Simulation summary

LDA+U predicts that SrEuSb2As2 in Pm (remark: another spin order may be lower) has a total magnetic moment per formula unit of 6.92 Bohr magnetons. r2SCAN gives Pt2WTa4Ge in I4/mcm a magnetic moment per formula unit of 0.00 μB. PBEsol gives In2Ag3Mn in Pm a magnetic moment per formula unit of 0.00 μB. r2SCAN+rVV10 gives Na2ZnCl4 in Pnma a net moment of 0.00 μB/formula unit. r2SCAN gives Os2Zr4N in Fd-3m a total spin moment of 0.00 μB per formula unit. PBEsol predicts that FeLiO3 in Pnna (remark: not the ground state) has a total spin moment per formula unit of 2.98 μB. r2SCAN predicts that CrTiAs in P-62m has a total magnetic moment per formula unit of 2.10 μB. r2SCAN gives Os2ReNb in P4/mmm a magnetic moment of 0.00 μB/formula unit. r2SCAN gives Pb2DyNa in P4/mmm (remark: 4f moments left out) a magnetic moment per formula unit of 0.00 μB. LDA gives CrSiTe3 in R-3 a M_tot of 3.0 μB per formula unit. r2SCAN gives Hf4C3N in R-3m a total magnetic moment of 0.00 μB per formula unit. r2SCAN gives FeSc3Se6 in R-3 (remark: another spin order may be lower) a magnetic moment of 5.00 μB/formula unit.